Calculated properties

| Crystal | Space group | Theory | Atomic volume [Å3/atom] |
|---|---|---|---|
| Na2Li6PtO6 | R-3, #148 | r2SCAN meta-GGA | 9.1 |